Computed values

compound & space group & theory & remark & result \\
\hline
BaSrSi4 & P6/mmm & DFT-r2SCAN & - & density 3.92 g/cc; formation energy with respect to competing phases 63 meV atom⁻¹; atomisation energy per atom 4.13 eV per atom; total DOS at the Fermi energy 0.56 per eV per atom \\
spinel Mg$_{2}$SiO$_{4}$ & - & WC & doubtful & directionally averaged hole effective mass (harmonic mean) 6.088 m0 \\